According to r2SCAN, RbTlZn3O4 in C2 has a D_calc of 6.50 g/cm³ and an energy relative to the most stable decomposition products of 52 meV/atom.

At the r2SCAN+rVV10 level, glassy In26.4Al13.6O60 (remark: a learned potential made the glass) shows a material density of 5.741 g/cm³, a Young's modulus of 116 GPa, an average cation coordination number of 5.21, an avg. bond length of 2.046 Å and a formation energy relative to the pure elements of -2.26 eV/atom.

According to r2SCAN, AgInSb2 in P42/mmc has a D_calc of 5.49 g/cm³, an energy relative to the most stable decomposition products of 304 meV/atom, an energy of cohesion of 2.41 eV/atom and a DOS(EF) of 0.38 per eV per atom.

According to r2SCAN, CaMnAs2 in P4/nmm has a D_calc of 4.83 g/cm³.

At the HSE06 level, Li2GeSe3 in Imm2 shows a D_calc of 3.793 g/cm³, an average nearest-neighbor distance ⟨dNN⟩ of 2.394 Å, a unit-cell parameter a of 3.910 Å, a lattice parameter b of 12.12 Å, a unit cell dimension c of 5.975 Å and an average distance from the Se site to its 4 nearest neighbors of 2.489 Å.

At the r2SCAN level, Fe5Si2B in I4/mcm shows a D_calc of 6.87 g/cm³, an energy relative to the most stable decomposition products of 45 meV/atom, an energy of cohesion of 5.08 eV/atom and a DOS(EF) of 0.69 per eV per atom.

According to PBEsol, Mg2RuIrZn2 in Cm (SL with (m, n) = (2, 2)) has a D_calc of 9.000 g/cm³, an average nearest-neighbor distance ⟨dNN⟩ of 2.659 Å, a unit-cell parameter a of 13.54 Å, a lattice parameter b of 2.984 Å, a unit cell dimension c of 8.630 Å and an interaxial angle β in the conventional cell of 90.05 °.

At the r2SCAN level, Y6MgSi2Se14 in P3 shows a D_calc of 5.16 g/cm³, an energy relative to the most stable decomposition products of 20 meV/atom and an energy of cohesion of 4.77 eV/atom.

At the r2SCAN level, MnCoB3 in Cmcm shows a D_calc of 6.30 g/cm³, an energy relative to the most stable decomposition products of 26 meV/atom, an energy of cohesion of 5.57 eV/atom and a DOS(EF) of 0.30 per eV per atom.

At the r2SCAN level, melt-quenched amorphous WB (atomic ratio W:B = 74:26) (remark: a learned potential made the glass) shows a material density of 16.9 g/cm³.

According to r2SCAN+rVV10, glassy Sn13In10.9Si8.1Hf3.2O64.9 (remark: a learned potential made the glass) has a material density of 6.02 g/cm³.

At the r2SCAN+D3(BJ) level, Bi3AlSe6 in R3m shows a D_calc of 6.943 g/cm³, an average nearest-neighbor distance ⟨dNN⟩ of 2.788 Å, a unit-cell parameter a of 4.002 Å, a unit cell dimension c of 58.34 Å and an average distance from the Al site to its 6 nearest neighbors of 2.684 Å.

According to r2SCAN+rVV10, ordered GeSe0.2S0.8 in P2_1/c has a D_calc of 4.38 g/cm³, an energy relative to the most stable decomposition products of 25 meV/atom and an energy of cohesion of 3.79 eV/atom.

At the r2SCAN+U level, chiolite-type Na5Fe3F14 in P4/mnc shows a D_calc of 3.30 g/cm³. Measurements on Na5Fe3F14 (high-temperature phase) find a density of 3260 kg/m³.

According to r2SCAN, Sr2MnRh4Sb3 in P-4m2 has a D_calc of 7.88 g/cm³.

According to r2SCAN+U, Lu8Cu4Mn3FeO20 in Pm has a D_calc of 7.71 g/cm³ and an energy relative to the most stable decomposition products of 21 meV/atom.